Task: estimate the r2SCAN result for MgCO3 (space group No. 62).
Answer: mh* along b 2.7 m0, hole eff. mass (c direction) 9.1 m0 and hole mass along the a-axis 11 m0

Q: What does r2SCAN+rVV10 give for SrLaSe2F (space group P4/nmm)?
A: The hole effective mass in the ab plane is 1.0 m0.

Q: What does r2SCAN+U give for Sr3Ti2MoO9 (space group C2/m)?
A: The mh* at 3° from [10−1] is 1.0 m0, the mh* at 17° from [101] is 6.6 m0 and the mh* along b is 6.8 m0.

Q: What does r2SCAN+rVV10 give for C7H3Cl2N (space group No. 12)?
A: The hole eff. mass (c direction) is 3.2 m0 and the mh* along b is 20 m0.

Q: What does r2SCAN+rVV10 give for NaKCsCl3 (space group No. 11)?
A: The hole mass along the a-axis is 0.90 m0 and the mh* along b is 11 m0.

Task: estimate the r2SCAN+U+rVV10 result for Fe2Cs3Cl9 (space group No. 164).
Answer: hole effective mass in the ab plane 2.6 m0 and hole eff. mass (c direction) 3.3 m0

Q: What does r2SCAN+rVV10 give for PaLiK2S4 (space group No. 10)?
A: The hole mass 11° off the a-axis is 1.9 m0, the hole effective mass at 11 degrees from the direction perpendicular to the ab plane is 2.7 m0 and the mh* along b is 3.8 m0.

Task: estimate the r2SCAN result for MnK3O3Se (space group No. 161).
Answer: hole effective mass in the ab plane 36 m0 and hole eff. mass (c direction) 28 m0

Task: estimate the r2SCAN result for BiCa2SbO6 (space group No. 146).
Answer: hole effective mass in the ab plane 2.8 m0 and hole eff. mass (c direction) 1.5 m0

Task: estimate the r2SCAN+U result for FeOF (space group No. 4).
Answer: hole eff. mass (7° from c) 1.4 m0, mh* along b 3.7 m0 and mh at 7° to the (100) plane normal 4.1 m0

Task: estimate the r2SCAN+rVV10 result for UBa2KSe5 (space group No. 71).
Answer: mh* along b 0.42 m0, hole mass along the a-axis 6.6 m0 and hole eff. mass (c direction) 6.8 m0

Task: estimate the r2SCAN+U result for Mn11FeP12O48 (space group No. 6).
Answer: mh* along b 0.64 m0, hole effective mass at 3 degrees from the direction perpendicular to the ab plane 6.0 m0 and hole mass 3° off the a-axis 16 m0